First-principles data

When ordered CdTe0.2S0.8 [No. 156] is calculated with r2SCAN+rVV10, the energy above hull (E_hull) is 31 meV atom⁻¹, the cohesive energy of the solid is 2.85 eV/atom, the crystal density is 5.07 g/cm^3 and the formation energy E_f calculated with spin–orbit coupling (SOC) is -0.698 eV/atom. When Ir4Pt [No. 71] is calculated with r²SCAN, the atomic volume is 14.4 Å^3/atom. When TiMnCoGe [No. 216] is calculated with HSE, the calculated minimum direct band gap is 1.50 eV and the calculated electronic band gap Eg with SOC included is 1.20 eV. When NbVB [No. 139] is calculated with r²SCAN, the reflectance at 450 nm is 51 %, the reflectance at 550 nm is 56 %, the reflectance at 633 nm is 56 % and the reflectance at 650 nm is 56 %. When CuSnAs2 [No. 122] is calculated with r²SCAN, the Cu–As nearest-neighbor distance is 2.36 Å and the Sn–As nearest-neighbor distance is 2.64 Å. We ran r2SCAN+rVV10 on the hexagonal Zr(0001)/hexagonal perovskite Ba5Nb4O15(0001) interface and found that its shortest nearest-neighbor distance across the interface is 2.19 Å and its interfacial dipole is 1.99 eV. When ZnRhF6 [No. 163] is calculated with r2SCAN shifted to the HSE06 gap, the refractive index n (λ → ∞) is 1.78, the high-frequency relative permittivity is 3.16, the 589 nm refractive index is 1.85, the static electronic birefringence is 0.043, the birefringence Δn at 589 nm is 0.040 and the E_onset (direct absorption, α = 1/μm) is 2.29 eV. We ran r2SCAN+rVV10 on Rb2LaPaSe4 [No. 10] and found that its average atomic basin volume of rubidium from Bader analysis is 28.6 Å^3, its average atomic basin volume of lanthanum from Bader analysis is 22.6 Å^3, its average atomic basin volume of protactinium from Bader analysis is 23.5 Å^3 and its average atomic basin volume of selenium from Bader analysis is 38.9 Å^3. We ran r²SCAN on Sc2MgPt2 [No. 71] and found that its interband ε2 at 3 eV is 9.4 and its interband ε2 at 5 eV is 8.4. When TaSi2 on Si(110), with segregated Li is calculated with r²SCAN, the interface energy per unit area is 1.38 J/m2. We ran r2SCAN+rVV10 on Ge3TeSe2 [No. 11] and found that its bulk modulus K is 29 GPa. We ran r2SCAN+rVV10 on KCd2Cl5 [No. 63] and found that its heat of formation is -1.64 eV/atom. When Ti2Ni2AlBi [I-42d] is calculated with r²SCAN, the density-of-states mass of conduction electrons is 1.1 mₑ, the conduction band effective density of states Nc at room temperature is 3.1e+19 cm⁻³, the energy difference between the first and second conduction bands is 0.00 eV, the hole effective mass mp* is 1.9 mₑ, the density-of-states mass md* for holes is 6.3 mₑ and the Nv at room temperature is 4e+20 cm⁻³. We ran r2SCAN+U on FeB4O7 [No. 11] and found that its net magnetization is 0.00 μB/atom. We ran DD-RSH-CAM on the point defect Li(Mg) in Mg2GaSbN4 [No. 31] (remark: further charges may be stable) and found that its (+/0) donor level above the valence band is 0.36 eV, its donor ionization energy (+/0) is 2.86 eV, its acceptor ionization energy (0/-) is 1.42 eV and its (0/-) acceptor level below the conduction band is 1.80 eV. We ran r2SCAN+rVV10 with HSE06 band edges on the cubic ZnSe(100)/tetragonal SrWO4(001) heterointerface and found that its valence band offset Ev(ZnSe) − Ev(SrWO4) is 3.57 eV and its conduction band offset Ec(ZnSe) − Ec(SrWO4) is -0.0370 eV.